Computed values

[r2SCAN] In(IO3)3 (space group P63), at 300 K: frequency at which the normalised accumulated lattice thermal conductivity reaches 50% = 28 cm⁻¹, frequency at which the normalised accumulated lattice thermal conductivity reaches 90% = 142 cm⁻¹
[r2SCAN+rVV10] ZrTe3 (space group P2_1/m), for T = 600 K: frequency at which the normalised accumulated lattice thermal conductivity reaches 50% = 43 cm⁻¹, frequency at which the normalised accumulated lattice thermal conductivity reaches 90% = 88 cm⁻¹
[r2SCAN+rVV10] Sn3Se2S2 (space group C2/m), for T = 300 K: frequency at which the normalised accumulated lattice thermal conductivity reaches 50% = 34 cm⁻¹, frequency at which the normalised accumulated lattice thermal conductivity reaches 90% = 117 cm⁻¹
[r2SCAN+U] Bi3FeO7 (space group P2_1), for T = 300 K: frequency at which the normalised accumulated lattice thermal conductivity reaches 50% = 35 cm⁻¹, frequency at which the normalised accumulated lattice thermal conductivity reaches 90% = 142 cm⁻¹